At the r²SCAN+U level, orthorhombic Tl$_{2}$VF$_{6}$ (Immm) shows a magnetic moment on the vanadium atom of 0.79 μ_B. At the r²SCAN with hybrid band edges level, a-Ti$_{0.8}$Tb$_{0.2}$O$_{1.16}$N$_{0.5}$ in contact with GaN (remark: a learned potential made the glass; 4f levels left out) shows a valence-edge offset (barrier for holes from GaN into Ti$_{0.8}$Tb$_{0.2}$O$_{1.16}$N$_{0.5}$) of -0.163 eV. According to r²SCAN+rVV10, tetragonal TlPdPS$_{4}$ (I4/mcm) has a distance to the convex hull of 11 meV atom⁻¹, an energy of cohesion of 3.67 eV/atom, a crystal density of 4.18 g cm⁻³ and an energy of formation including the spin-orbit interaction of -0.407 eV/atom. At the HSE06+D3 level, monoclinic W$_{2}$TiS$_{5}$Te (Cm) (biaxial ε$_{∥}$ = -0.5%, (001) plane) shows a maximum first-shell Te–neighbour separation r$_{max}$ of 2.787 Å and a lattice strain perpendicular to the (001) planes of 0.396 %. At the DFT (r2SCAN) level, monoclinic Ca$_{2}$Ag$_{2}$Ga (C2/m) shows an optical reflectivity R at 450 nm of 62 %, an optical reflectivity R at 550 nm of 66 %, an optical reflectivity R at 633 nm of 65 % and an optical reflectivity R at 650 nm of 65 %. At the DFT (r2SCAN) level, trigonal Cs$_{3}$Sr(BO$_{3}$)$_{2}$ (P$\bar{3}$m1) shows a N_4d(E$_{F}$) of Sr in states/(eV·Sr atom) of 0.11, a N_2p(E$_{F}$) of B in states/(eV·B atom) of 0.001 and a N_2p(E$_{F}$) of O in states/(eV·O atom) of 0.94. At the DFT (r2SCAN) level, rhombohedral Sr$_{7}$Al$_{10}$ (R$\bar{3}$m) shows an unscreened plasma frequency of 2.01 eV, an RMS Fermi velocity of 3.57 ×10⁵ m/s, an electrical resistivity times electron MFP of 46.5 ×10⁻¹⁶ Ω m², a minimum plasma energy ħω_p of 1.77 eV, an ω$_{p}$,max of 2.11 eV and a figure of merit ρλ along the optimal transport axis of 42.5 ×10⁻¹⁶ Ω m². At the HSE06 + SOC level, electrons in K3LiP2O7 (C2221) shows a thermopower S with 1e+18 carriers/cm³ at 600 K of -498 μV/K, a thermopower S with 1e+19 carriers/cm³ at 600 K of -302 μV/K and a thermopower S with 1e+20 carriers/cm³ at 600 K of -128 μV/K. According to DFT (r2SCAN), trigonal Ti$_{4}$Ga$_{2}$CO (P$\bar{3}$m1) has a color coordinate L* of 78, a CIE a* of 1, a b* coordinate in CIELAB colour space of 7 and a CIE 1976 a,b chroma of 7. At the DFT (r2SCAN) level, hexagonal La$_{3}$IrPt$_{2}$Zn$_{3}$ (P$\bar{6}$2m) shows a ratio of absorption cross-section to particle volume for a small sphere suspended in water at wavelengths of 400 to 700 nm of 20 μm²/μm³ and a ratio of absorption cross-section to particle volume for a small sphere suspended in water at wavelengths of 700 to 1350 nm of 5.0 μm²/μm³. According to DFT (r2SCAN), hexagonal Pd$_{3}$In (P6$_{3}$/mmc) has a modulus of rigidity (G) of 42 GPa and a Young's modulus E of 115 GPa. At the hybrid DFT (HSE06) level, triclinic MgTiSiO$_{5}$ (P1) shows a calculated lowest direct bandgap of 4.64 eV and a calculated E$_{g}$ (with SOC) of 4.58 eV.